r²SCAN+rVV10 run on tetragonal CsCaSb (cesium calcium antimonide) (space group P4/nmm) finished: unit cell volume (Z = 2) = 255.5 Å³
optB88-vdW run on hexagonal CoSe (cobalt selenide) (space group P63/mmc) finished: cell volume (4 atoms) = 59.13 Å³, volume per atom = 14.78 Å³
SevenNet-0 (machine-learned potential) run on orthorhombic intermetallic TaV3Ir2Co4 (space group Amm2) (remark: doubtful: it relaxed to a cell whose proportions differ from the given one's by over 8%) finished: unit cell volume = 260.7 Å³, number of formula units Z = 2
r²SCAN+rVV10 run on tetragonal K2Mg2AsP (space group P4/nmm) finished: unit cell volume = 305.4 Å³, number of atoms in the cell = 12, volume per atom = 25.45 Å³